Calculated properties

r2SCAN shifted to the HSE06 gap predicts that BaK₄H₆ (Cmcm, orthorhombic) has an index of refraction along a at a wavelength of 589 nm of 1.72, an index of refraction for b-polarized light (589 nm) of 1.70 and a refractive index n in the crystallographic c direction at λ = 589 nm of 1.69.
DFT (PBEsol) gives a thin (010)-oriented layer of ZnBeTe₂ (~8 Å thick ({11-20} of the parent hexagonal lattice), outermost Te replaced by Se) a calculated smallest valence-to-conduction band gap at the same k-point of 2.570 eV.
DFT (PBEsol) predicts that PdMoHf₂ (Fm3̄m, cubic) has a N(E) within ~0.2 eV of EF of 0.399 states/eV per atom, a ⟨vF⟩ of 4.501 10⁵ m/s, a G_VRH of 77.13 GPa, a VRH-averaged elastic modulus E of 202.2 GPa, a C11 of 288.1 GPa and a C12 of 123.0 GPa.
DFT (r2SCAN) predicts that Ni₅Si₃ (P6₃/mcm, hexagonal) has a cell volume per atom of 11 A^3/atom.